We ran r²SCAN+rVV10 on tetragonal In$_2$TeSe$_4$ (I4/m) and found that its unit-cell volume is 398.6 Å³ and its number of formula units Z is 2.

We ran r²SCAN+rVV10 on monoclinic YCuAlP (yttrium copper aluminum phosphide) (P2$_1$/m) and found that its unit-cell volume is 858.2 Å³, its number of formula units Z is 12 and its volume per atom is 17.88 Å³.

When NiAs-type CoSb (P63/mmc) is calculated with r²SCAN, the unit-cell volume is 66.08 Å³ and the number of atoms in the cell is 4.

We ran r²SCAN on La2Sn5 (Cmmm) and found that its unit-cell volume (28 atoms) is 798.0 Å³.

When tetragonal intermetallic MgPd$_5$Ga$_2$ (I4/mmm) is calculated with r²SCAN+rVV10, the unit-cell volume is 234.5 Å³ and the number of atoms in the cell is 16.

When triclinic V$_2$W$_2$O$_{11}$ (vanadium tungsten oxide) (P$\bar{1}$) is calculated with r²SCAN+D4, the unit-cell volume is 384.3 Å³, the number of formula units Z is 2 and the volume per atom is 12.81 Å³.

When monoclinic Li$_2$In$_2$GeS$_6$ (Cc) is calculated with AM05, the unit-cell volume is 1010 Å³ and the number of formula units Z is 4.

We ran LDA on trigonal PbGe$_9$Si$_2$ (P3m1) and found that its unit-cell volume is 279.6 Å³ and its number of atoms in the cell is 12.

When tetragonal Ge$_2$W (I4/mmm) is calculated with HSE03, the unit-cell volume (Z = 2) is 89.93 Å³ and the volume per atom is 14.99 Å³.

When monoclinic MgCdZnO$_3$ (magnesium cadmium zinc oxide) (Cm) is calculated with HSE06, the unit-cell volume (Z = 2) is 158.1 Å³ and the volume per atom is 13.17 Å³.

When orthorhombic FeCoNi$_2$B$_2$ (iron cobalt nickel boride) (Fmm2) is calculated with rVV10, the unit-cell volume is 214.0 Å³ and the number of formula units Z is 4.

We ran r²SCAN on orthorhombic intermetallic Ca$_2$LaAu$_3$ (Cmmm) and found that its unit-cell volume is 295.3 Å³ and its number of formula units Z is 2.

When HfZr7C4N (R3m) is calculated with PET-MAD-S 1.6 (machine-learned potential), the unit-cell volume (hexagonal axes, 39 atoms) is 620.6 Å³.

We ran PBEsol on monoclinic Sn$_2$Pb$_3$Se$_5$S (C2/m) and found that its unit-cell volume (22 atoms) is 622.2 Å³.

When orthorhombic RbKPtTe$_2$ (rubidium potassium platinum telluride) (Imm2) is calculated with r²SCAN+rVV10, the unit-cell volume is 332.3 Å³, the number of atoms in the cell is 10 and the volume per atom is 33.23 Å³.

When monoclinic Cd$_3$BiCl$_3$ (cadmium bismuth chloride) (Pm) is calculated with r²SCAN+D4 (remark: doubtful: the cells may differ in a second way, such as a distortion that only some of them made, so their differences needn't come from the stated change), the unit-cell volume is 221.1 Å³, the number of atoms in the cell is 7 and the volume per atom is 31.59 Å³.